DFT results

According to HSE06, Rb4PaNp3S8 (R-3m) has a theoretical Eg (one spin channel) of 3.78 eV. At the HSE06 level, Fr2BaZn3F12 (R-3m) shows a theoretical Eg (one spin channel) of 7.86 eV. According to HSE06, MnCmSe3 (Cmcm, No. 63) has a theoretical Eg (one spin channel) of 1.62 eV. According to HSE06, Ag6F12Mg (R-3, No. 148) has a theoretical Eg (one spin channel) of 4.60 eV. At the HSE06 level, Ca2O6PdRu (C2/m, No. 12) shows a theoretical Eg (one spin channel) of 1.99 eV. According to HSE06, CoRhS4 (P21/c) has a theoretical Eg (one spin channel) of 1.50 eV. At the HSE06 level, AuBa2CuO4 (P4/mmm, No. 123) shows a theoretical Eg (one spin channel) of 1.08 eV. At the HSE06 level, Ba2GdO4 (I4/mmm, No. 139) shows a theoretical Eg (one spin channel) of 5.27 eV. At the HSE06 level, Mn2O9RuSr3 (P-3m1, No. 164) shows a theoretical Eg (one spin channel) of 3.81 eV. According to HSE06, Sr2ZnTaO6 (C2/m) has a theoretical Eg (one spin channel) of 6.20 eV. According to HSE06, Rb3Ca4F12 (Im-3) has a theoretical Eg (one spin channel) of 9.03 eV. At the HSE06 level, Eu2O6RhTi (C2/m, No. 12) shows a theoretical Eg (one spin channel) of 2.75 eV. At the HSE06 level, O12Rb2Te3Y (R-3m, No. 166) shows a theoretical Eg (one spin channel) of 3.72 eV. According to HSE06, Fe2HfO9Sr3 (P-3m1, No. 164) has a theoretical Eg (one spin channel) of 2.55 eV.